Calculated properties

Hf2Mn3Al [P63/mmc] was studied in r²SCAN, where its mean Mn spin magnetic moment including the spin polarization it induces equals 1.93 μB.